Q: What does PBE give for half-Heusler titanium cobalt antimonide?
A: The spin moment per Ti atom is 0.00 μ_B and the spin moment per Co atom is 0.00 μ_B.